Simulation summary

Compound  Symmetry  System  Method  Specific surface energy [J/m2]
(31-1)-oriented Ba<sub>2</sub>BiCu<sub>2</sub>S<sub>5</sub> surface  No. 12  top layer Cu, then Ba  r²SCAN  0.34